{"compound": "NiSc7Cl12", "space_group": "R-3", "method": "r²SCAN", "magnetic moment [μB per atom]": 0.1}
{"compound": "PuTe2", "space_group": "P4/nmm", "method": "r2SCAN+rVV10", "magnetic moment [μB per atom]": 1.7}
{"compound": "LiGeSbTe3", "space_group": "P3m1", "method": "HSE", "magnetic moment [μB per atom]": 0.0}
{"compound": "Sr2NiPt4Sn3", "space_group": "P-4m2", "method": "r²SCAN", "magnetic moment [μB per atom]": 0.0}
{"compound": "RuCo4Ir3", "space_group": "Pmmm", "method": "MS0", "magnetic moment [μB per atom]": 0.6}
{"compound": "Ir2RhCr", "space_group": "Amm2", "method": "r²SCAN", "magnetic moment [μB per atom]": 0.1}
{"compound": "Zr4Co3As6P2", "space_group": "P-4m2", "method": "GGA-PBE", "magnetic moment [μB per atom]": 0.1}
{"compound": "ZrV3S5Te3", "space_group": "P3m1", "method": "BEEF-vdW", "magnetic moment [μB per atom]": 0.3}